Calculated properties

Crystal	Symmetry	Theory	Remark	Result
Tl$_{2}$PbNiF$_{6}$	Pmmn, No. 59	hybrid DFT (HSE06)	-	computed min. direct gap 4.76 eV; computed band gap in the presence of spin-orbit coupling 4.43 eV
Cu$_{2}$ZnIn$_{2}$Se$_{3}$S$_{2}$	Cm, No. 8	DFT (r2SCAN)	doubtful: the gap is so narrow that the bands may be inverted	CBM effective mass 0.08 mₑ
Ta5Nb6Pt	Immm	DFT (r2SCAN)	-	number of electrons in occupied 5d states per Ta atom 4.0; DOS-weighted average of E − E$_{F}$ over occupied Ta 5d states -1.74 eV; number of electrons in occupied 4d states per Nb atom 4.3; DOS-weighted average of E − E$_{F}$ over occupied Nb 4d states -1.91 eV; number of electrons in occupied 5d states per Pt atom 8.7; DOS-weighted average of E − E$_{F}$ over occupied Pt 5d states -4.24 eV
Mo$_{7}$Si$_{16}$AsO$_{48}$	P1, No. 1	hybrid DFT (HSE06)	-	computed band gap 1.60 eV